Calculated properties

Rb3Pm3ThSe8 (R-3m)
functional: r²SCAN+rVV10 shifted to the HSE06 gap
refractive index for 589 nm light polarised normal to the c axis: 2.49
c-axis refractive index at 589 nm: 2.27

TlPuH2Br8 (P-1)
functional: r²SCAN+rVV10 shifted to the HSE06 gap
refractive index at 589 nm in a direction 58° from the b axis: 1.86
refractive index at 589 nm at 15° to the c axis: 1.98
RI at 589 nm (vibration direction 28° from a): 2.11

Li2CuCl4 (C2/m)
functional: r²SCAN shifted to the HSE06 gap
refractive index at 589 nm at 42° to the c axis: 1.72
n (E ∥ b, λ = 589 nm): 1.91
RI at 589 nm (vibration direction 46° from a): 1.94

CoV5O12 (P1)
functional: r²SCAN+U shifted to the HSE06 gap
refractive index at 589 nm in a direction 39° from the b axis: 1.48
refractive index at 589 nm at 44° to the c axis: 1.65
RI at 589 nm (vibration direction 33° from a): 1.89